InAt3 [C2/m, monoclinic] / PET-MAD-S 1.6+D3(BJ) (machine-learned potential) / unit cell volume (16 atoms) 642.9 Å³
ordered Zn0.5Hg0.5S0.75Se0.25 [R3m, rhombohedral] / MACE-MPA-0 (machine-learned potential) / volume of the conventional unit cell (hexagonal axes, 24 atoms) 586.4 Å³
MgCa2O3 [P-3m1, trigonal] / r2SCAN / cell volume V (6 atoms) 73.50 Å³ / volume per atom 12.25 Å³
ZnCs2O2 [I4/mmm, tetragonal] / r2SCAN / unit cell volume 268.2 Å³ / number of atoms in the cell 10
NiBaO2 [Cmcm, orthorhombic] / r2SCAN / volume of the conventional unit cell (Z = 4) 250.9 Å³ / volume per atom 15.68 Å³
RbNa2Bi [Pmmn] / SG4 / unit cell volume 301.0 Å³ / number of atoms in the cell 8 / volume per atom 37.62 Å³
Cu2Ag2Ni3 [C2/m, monoclinic] / PBEsol / conventional cell volume 173.5 Å³ / number of atoms in the cell 14
SnMgSSe [C2/m, monoclinic] / r²SCAN+rVV10+SOC / volume of the unit cell 360.5 Å³ / number of formula units Z 4 / volume per atom 22.53 Å³
Ga4CaBaO8 [P-31m, trigonal] / r2SCAN / conventional cell volume 192.1 Å³ / number of formula units Z 1 / volume per atom 13.72 Å³
UYO4 [Fddd, orthorhombic] / PBE / conventional cell volume (Z = 8) 625.0 Å³
BaC2 [R-3m] / WC / unit-cell volume (hexagonal axes) 166.7 Å³ / number of atoms in the cell 9 / volume per atom 18.53 Å³
HfKRbCl6 [I-4, tetragonal] / r2SCAN / unit cell volume (18 atoms) 521.9 Å³